Compound; Symmetry; Theory; Result
PbSrTi₂O₆; P4/mmm; PBEsol; "conventional cell volume 119.2 Å³; number of atoms in the cell 10"
Sr₂AlSbO₅; Pna2₁; r2SCAN; "conventional cell volume 559.8 Å³; number of atoms in the cell 36"
BaSr3SeTe3; Amm2; PBEsol; "conventional cell volume 575.1 Å³; number of formula units Z 2"
Sr₃ZrTi₂N₆; Pmmn; r2SCAN; "conventional cell volume 367.0 Å³; number of formula units Z 2"
Na8Se3S; Pm-3m; PBEsol; "conventional cell volume 300.0 Å³; number of atoms in the cell 12"
V₃Al; P2₁/m; r2SCAN; "conventional cell volume 111.1 Å³; number of formula units Z 2"
MgIn2Se4; R-3m; MACE-MPA-0+D3(BJ) (machine-learned potential); conventional cell volume (hexagonal axes, 21 atoms) 572.5 Å³
Ge34Sb5; P-1; r²SCAN+rVV10; conventional cell volume (Z = 2) 1884 Å³